Computed values

r2SCAN + SOC run on K4Be3O5 in No. 15, holes (remark: The holes are so heavy that they may hop rather than move in bands, which the calculation assumes) finished: peak relaxation-time-normalized power factor at room temperature = 5.6 ×10¹⁰ W/(m K² s), peak relaxation-time-normalized power factor at 600 K = 7.0 ×10¹⁰ W/(m K² s), peak relaxation-time-normalized power factor at 900 K = 8.1 ×10¹⁰ W/(m K² s)
a search for surface states (r2SCAN) run on SrCaSn in Pnma (remark: may differ on a face or cut of like energy) finished: computed extent of unoccupied surface states into the band gap = 0.00 eV, computed extent of occupied surface states into the band gap = 0.00 eV, computed portion of the bandgap spanned by surface states = 0.00 eV
r2SCAN+D3(BJ) run on C10H6Cl2N2S2 in No. 2, under 3 GPa pressure finished: effective mass of electrons = 0.76 m_e
DFT-PBEsol run on ordered In0.375Ga0.625As in No. 160, R3m chemical order, 25% hetero-pairs finished: ΔEf = -0.24 eV per atom
DFT-r2SCAN run on In3Ga3Al2P2As6 in No. 5 finished: In–neighbour distance averaged over the 4 closest atoms = 2.605 angstrom, Ga–neighbour distance averaged over the 4 closest atoms = 2.447 angstrom
DFT-r2SCAN run on Cs2HgF4 in No. 139 finished: electron mass m* in the basal (ab) plane = 0.60 m_e, me* along c = 0.77 m_e
DFT-r2SCAN run on Ti6GaAl5 in No. 10 finished: product of resistivity and electron mean free path along the least favourable axis = 18.0 ×10⁻¹⁶ Ω m²
DFT-r2SCAN run on HfRh2Si2 in I4/mmm finished: EFG Vzz (Si) = -0.35 ×10²¹ V/m², EFG asymmetry parameter η at the Si site = 0.00
r2SCAN+rVV10 run on KS2F9 in No. 2 finished: average Bader charge of K = 0.92 e, average Bader charge of S = 2.57 e, average Bader charge of F = -0.67 e
PET-MAD-S 1.6 (machine-learned potential) run on YScV2O8 in No. 82, -0.75% equibiaxial strain in (001) finished: E_strained − E_unstrained = 1.165 meV/atom, mean in-plane stress σ∥ (positive = tensile) = -2.261 GPa
DFT (LDA) run on LT-TiPtGe finished: computed widest gap in the density of states around EF = 0.875 eV, computed ε(lowest unoccupied) − ε(highest occupied) = 0.875 eV
r2SCAN with HSE06 band edges run on 21R-carborundum, Si-site Ni, lattice site 3a (0 0 0.24), growth environment most favourable for its incorporation finished: formation energy in the +2 charge state with the Fermi level at the valence band maximum = 2.97 eV, formation energy in the +1 charge state with the Fermi level at the valence band maximum = 3.26 eV, formation energy in the 0 charge state with the Fermi level at the valence band maximum = 4.05 eV, formation energy in the -1 charge state with the Fermi level at the valence band maximum = 5.52 eV, formation energy in the -2 charge state with the Fermi level at the valence band maximum = 8.16 eV, formation energy in the -3 charge state with the Fermi level at the valence band maximum = 11.64 eV
DFT-PBEsol run on A-type cerous oxide finished: spin polarisation of the electronic states near the Fermi level = 93.31 %, max. atomic spin moment ms = 0.888 μ_B
r2SCAN shifted to the HSE06 gap run on RbLiZnO2 in No. 119 finished: refractive index perpendicular to the c axis at 589 nm = 1.80, refractive index nc at 589 nm = 1.77
DFT-PBEsol run on Ga6AlAs5Sb2 in No. 160, Al-site Ge, site fraction 1/4 finished: computed ε(lowest unoccupied) − ε(highest occupied) = 0.000 eV
DFT-r2SCAN run on Ba3Ag2Au in No. 65 finished: elastic shear modulus = 12.4 GPa, elastic modulus (E) = 32.6 GPa, Poisson's ratio = 0.31, D_calc = 6.88 g/cm^3, bulk modulus = 28.6 GPa, A^U = 0.00
DFT-r2SCAN run on La2Mg6Ag in No. 12 (remark: metallic, and in good metals electrons carry most of the heat) finished: B/G = 1.85, longitudinal acoustic velocity = 4.30 km/s, sound velocity vT (shear mode) = 2.41 km/s, average sound speed v_avg = 2.68 km/s, θD = 270 K, theoretical minimum κL = 0.58 W/mK
DFT-r2SCAN run on MgCN2 in P63/mmc finished: energy above the convex hull = 0.0 meV/atom, cohesive energy of the solid = 5.48 eV per atom, D_calc = 2.46 g/cm^3
DFT-r2SCAN run on Pd2Pt5Si3 in No. 36 finished: partial DOS of Pd 4d states at EF per eV and Pd atom = 0.29, partial DOS of Pt 5d states at EF per eV and Pt atom = 0.30, partial DOS of Si 3p states at EF per eV and Si atom = 0.32
DFT-r2SCAN run on Nb2TcB2 in No. 127 finished: bulk modulus K = 286 GPa
DFT-HSE06 run on BaSr2RhO5 in No. 71 (remark: doubtful: it includes the strain energy of another functional's geometry) finished: ΔEf = -2.20 eV per atom
r2SCAN+rVV10 run on MnCr3Te8 in No. 166 finished: net spin moment = 0.89 μ_B/atom
r2SCAN+rVV10 run on CsInGe2I6 in No. 146 finished: net spin moment = 0.00 μ_B/atom
DFT-r2SCAN run on uranium tetraaluminide (UAl4) in No. 74 finished: 6d orbital population per U atom (occupied states) = 3.3, normalized first moment of the occupied U 6d projected density of states about EF = -2.71 eV, 5f orbital population per U atom (occupied states) = 2.9, normalized first moment of the occupied U 5f projected density of states about EF = -0.67 eV, 3p orbital population per Al atom (occupied states) = 1.9, normalized first moment of the occupied Al 3p projected density of states about EF = -3.31 eV
HSE06+BSE run on strontium fluorotitanate (SrTiF6) in No. 166 finished: lowest direct exciton binding energy = 2.924 eV, E_opt (first bright exciton) = 4.477 eV, refractive index at λ = 589 nm from the Bethe–Salpeter equation = 1.663
DFT-r2SCAN run on CrNi9Al2 in No. 123 finished: ε2 at 3 eV excluding the intraband (Drude) term = 12, ε2 at 5 eV excluding the intraband (Drude) term = 5.9
r2SCAN+rVV10 with HSE06 band edges run on R-3m CdCN2(11-20) on I41/amd ThSiO4(100), fit 2 finished: valence band offset of the film with respect to the substrate = 2.00 eV, conduction band offset of the film with respect to the substrate = -1.21 eV
r2SCAN+rVV10 run on La5PtSe4 in No. 139 finished: real part of the dielectric function at 633 nm = -0.35, imaginary part of the dielectric constant at a wavelength of 633 nm = 3.2
SCAN run on Zr3PdNi3Bi4 in Pm finished: computed energy gap = 0.00 eV
DFT-r2SCAN run on Sr2Pd3Ge5 in No. 72 finished: unscreened plasma energy of the conduction electrons = 3.54 eV, smallest principal value of unscreened ħω_p = 3.21 eV, ħω of the lowest plasmon = 13.43 eV, −Re(ε)/Im(ε) at a wavelength of 633 nm = 0.53, solar absorptance at zero transmittance = 38 %, daylight transmission at 10 nm thickness = 36 %
r2SCAN+rVV10 run on ZrSe3 in Cmcm, (130) surface, ending in Se over Se and ZrSe, from the bulk band edges finished: surface EA = 4.88 eV
r2SCAN+rVV10 run on melt-quenched amorphous Sn-Zn-Al-O (cation ratio Sn:Zn:Al = 60:33:7) (remark: a learned potential made the glass) finished: Cahill-Watson-Pohl minimum thermal conductivity at room temperature = 0.99 W/mK, high-T Cahill-Watson-Pohl minimum thermal conductivity = 1.1 W/mK, vL = 5.35 km/s, shear-wave velocity VS = 2.71 km/s